Within r2SCAN meta-GGA, Ba3Mg7Ga4 [C2/m] is found to have a ρλ along the worst axis of 37.4 ×10⁻¹⁶ Ω m².

Within derived from HSE06, and from the study of self-trapping (r2SCAN, with the carrier's self-interaction removed), with any spin-orbit correction, Li6TeO6 [R-3] is found to have a calculated band gap (including any spin-orbit correction) minus the self-trapped electron level depth of 3.15 eV.

SrAuZn₂Ge [I4mm] was studied in r2SCAN meta-GGA, where its spectral reflectance R(λ) at 450 nm equals 56 %, its spectral reflectance R(λ) at 550 nm equals 51 %, its spectral reflectance R(λ) at 633 nm equals 47 % and its spectral reflectance R(λ) at 650 nm equals 47 %.

Rb3KRh2O6 [C2/m] was studied in r2SCAN meta-GGA, where its cell volume per atom equals 21.9 Å^3/atom.